Crystal  Space group  Functional  Remark  Result
zinc-blende GaN  #216  CHGNet 0.3.0 (machine-learned potential)  -  unit cell volume 93.31 Å³; number of formula units Z 4
spinel Cr2MnS4  -  MACE-MPA-0 (machine-learned potential)  not the ground state  unit cell volume 1080 Å³; number of formula units Z 8
Cu2Ga3Sc  #191  PET-OMat-S (machine-learned potential)  -  unit cell volume 95.28 Å³; number of formula units Z 1
PtS4W  #10  DFT-LDA  -  unit cell volume (Z = 1) 105.2 Å³; volume per atom 17.54 Å³
Ag  Fm-3m  DFT (PBEsol)  -  unit cell volume 66.48 Å³; number of atoms in the cell 4
half-Heusler LiMgSb  F-43m  PET-OMAD-S (machine-learned potential)  -  unit cell volume (12 atoms) 286.6 Å³
S2Sc2Te  #9  HSE06 hybrid DFT  -  unit cell volume 472.6 Å³; number of atoms in the cell 20; volume per atom 23.63 Å³
AuHfPd4  #216  DFT (PBEsol)  -  unit cell volume (24 atoms) 385.4 Å³; volume per atom 16.06 Å³